Computed values

Calculations on hexagonal Li2Pt3 (space group P6_3/mmc) with DFT (r2SCAN) yield a unit-cell volume of 140.5 Å³, a number of formula units Z of 2 and a volume per atom of 14.05 Å³.
Calculations on Mg2Pb3S3Se2 (space group R-3m) with SOGGA yield a unit-cell volume (hexagonal axes) of 695.2 Å³ and a number of atoms in the cell of 30.
Calculations on tetragonal ZnBeTe2 (space group P-4m2) with HSEsol yield a cell volume V (Z = 1) of 99.32 Å³ and a volume per atom of 24.83 Å³.
With DFT (r2SCAN), we obtain for hexagonal BaTl2 (space group P6_3/mmc) a conventional cell volume (6 atoms) of 207.7 Å³.